Computed values

Crystal; Space group; Theory; Remark; Result
Ba2CrNbS4O2; I4/mmm; MACE-MPA-0 (machine-learned potential); not the ground state; conventional cell volume (20 atoms) 407.4 Å³
orthorhombic VCrB4; Pmmm; DFT (PBEsol); -; "conventional cell volume 45.31 Å³; number of atoms in the cell 6; volume per atom 7.551 Å³"
tetragonal silver indium ditelluride; P-4m2; DFT (r2SCAN); -; "conventional cell volume 136.1 Å³; number of atoms in the cell 4"
trigonal MgCu2S2; P-3m1; rev-vdW-DF2; -; "conventional cell volume (5 atoms) 78.31 Å³; volume per atom 15.66 Å³"
trigonal Cd3Zn3SeTe5; P3m1; PET-MAD-S 1.6+D3(BJ) (machine-learned potential); -; "conventional cell volume 362.2 Å³; number of formula units Z 1; volume per atom 30.18 Å³"
tetragonal Na2HgSnSe4; I-42m; PET-OMAD-S (machine-learned potential); -; conventional cell volume (Z = 2) 393.0 Å³
triclinic W2NbAl9; P-1; MACE-MPA-0 (machine-learned potential); doubtful; conventional cell volume (12 atoms) 175.8 Å³
hexagonal AgCu2Pt; P-6m2; DFT (r2SCAN); -; "conventional cell volume 56.35 Å³; number of formula units Z 1"
tetragonal RbBa4Nb13O22; I4mm; DFT (r2SCAN); -; "conventional cell volume 1092 Å³; number of formula units Z 2"
tetragonal TlPrTe4; P4/nbm; r2SCANh; -; "conventional cell volume (Z = 2) 423.2 Å³; volume per atom 35.27 Å³"
orthorhombic RhSbO4; Pnc2; DFT (r2SCAN); -; "conventional cell volume (12 atoms) 132.0 Å³; volume per atom 11.00 Å³"
β-germanium(II) telluride; -; optB86b-vdW; -; "conventional cell volume 212.7 Å³; number of atoms in the cell 8; volume per atom 26.59 Å³"
YNb2Os3; P4/mmm; DFT (r2SCAN); -; conventional cell volume (6 atoms) 105.1 Å³
rhombohedral MgZr2C; R-3m; PET-OMAD-S (machine-learned potential); -; conventional cell volume (hexagonal axes, 12 atoms) 220.8 Å³
orthorhombic bismuth tetrathiophosphate; Ibca; hybrid DFT (HSE06); -; "conventional cell volume 2413 Å³; number of atoms in the cell 96"
zinc-blende aluminium arsenide; -; DFT-LDA; -; "conventional cell volume 179.0 Å³; number of atoms in the cell 8"